DFT results

PET-OMAD-S (machine-learned potential) predicts that Ru<sub>4</sub>WTa<sub>5</sub> (P4/mmm) has a cell volume of 157.0 Å³ and a number of atoms in the cell of 10.
r2SCAN gives Eu<sub>2</sub>GeS<sub>4</sub> (P2<sub>1</sub>) a unit-cell volume (Z = 2) of 343.6 Å³.
r2SCAN gives Al<sub>5</sub>AuMoTa (Pmm2) a conventional cell volume of 124.2 Å³ and a number of formula units Z of 1.
PBE predicts that Fe<sub>2</sub>Si (P-3m1) has a volume of the conventional unit cell (6 atoms) of 64.74 Å³ and a volume per atom of 10.79 Å³.
r2SCAN predicts that V<sub>2</sub>YLaO<sub>8</sub> (I-4m2) has a volume of the unit cell of 342.0 Å³ and a number of formula units Z of 2.
r2SCAN+rVV10 predicts that CH<sub>4</sub>LaNaO<sub>7</sub>P<sub>2</sub> (P2<sub>1</sub>/c) has a cell volume V (Z = 4) of 686.7 Å³.
r2SCAN predicts that PtRh<sub>3</sub>Ba<sub>2</sub>P<sub>4</sub> (C222) has a unit-cell volume (Z = 2) of 401.0 Å³.
r2SCAN predicts that Cr<sub>2</sub>La<sub>3</sub>N<sub>6</sub> (I4/mmm) has a cell volume V of 296.6 Å³, a number of formula units Z of 2 and a volume per atom of 13.48 Å³.